Simulation summary

DFT-HSE06 gives Ge vacancy in SnGe3O8 in Immm (site 2b at 0 0.5 0.5) (remark: further charges may be stable) a (1+/0) donor level above the valence band of 0.85 eV, a (1+/0) donor level below the conduction band of 2.44 eV, a (0/3−) transition level above the valence band of 1.89 eV, a (0/3−) transition level below the conduction band of 1.41 eV, a (3−/4−) transition level above the valence band of 2.02 eV and a (3−/4−) transition level below the conduction band of 1.27 eV.
DFT-r2SCAN gives ordered LaGe1.5Si0.5 in Pmm2, no. 25 a hyperbolic window width of 0.00 eV and an absorptive part ε_2 of the interband dielectric function averaged from 800 to 2500 nm of 36.
DFT-r2SCAN gives Zn4PtSr in P-6m2, no. 187 a density of states at the Fermi level with spin-orbit coupling of 0.51 per eV per atom.
r²SCAN shifted to the HSE06 gap gives Mo2Hg2TeO9 in P21/c, no. 14 an optical absorption edge at 1 μm⁻¹ (direct transitions only) of 3.04 eV, a calculated excess of the optical onset over the energy gap of 0.11 eV, an optical absorption edge at 10 μm⁻¹ (direct transitions only) of 3.29 eV, a coefficient of direct absorption for 589 nm light of 0.00 per μm and a photovoltaic efficiency limit of a 0.5 μm film from direct optical transitions of 4.1 %.